DFT results

compound	space group	functional	result
FeO8RbSe2	P321, #150	r2SCAN+U	volume magnetization μ_0M 0.30 T
KNp3S8Tl2	R3m, #160	r2SCAN+rVV10	volume magnetization μ_0M 0.22 T; electron spin polarisation at ε_F 93 %